## Rh2NbMg (No. 225)
PET-OMat-S (machine-learned potential) results
cell volume V (Z = 4): 250.9 Å³
volume per atom: 15.68 Å³